normal spinel magnesium aluminate; r2SCAN; volume of the conventional unit cell (Z = 8) 527.0 Å³; volume per atom 9.410 Å³